DFT results

According to DFT-HSE06, InAl(BO3)2 [No. 148] has a total (electronic + ionic) dielectric constant of 9.
At the DFT (LDA) level, KHF2 [I4/mcm] (-0.75% uniaxial strain along [100]) shows a total (electronic + ionic) dielectric constant of 5.
According to DFT-r2SCAN, HfO2 [No. 60] has a total (electronic + ionic) dielectric constant of 22. Experimentally, HfO2 (phase not stated) has a static permittivity of 25 (bulk value).
At the DFT-PBE level, polar orthorhombic ZrO2 (+3% biaxial strain in (100), no Poisson relaxation) shows a total (electronic + ionic) dielectric constant of 40. Measurements on unstrained ZrO2 (phase not stated) find a static permittivity of 25 (approximate value).
At the r2SCAN+rVV10 level, BeAlF5 [Cc] shows a total (electronic + ionic) dielectric constant of 4.
At the r2SCAN+rVV10 level, beta-CdIn2Se4 [No. 82] shows a total (electronic + ionic) dielectric constant of 10.
According to DFT-PBEsol, Ga2AlBN4 [No. 111] has a total (electronic + ionic) dielectric constant of 10.
According to DFT-PBE, BaCaHf2O6 [No. 25] (cell parameters taken from BaCaTi2O6) has a total (electronic + ionic) dielectric constant of 18.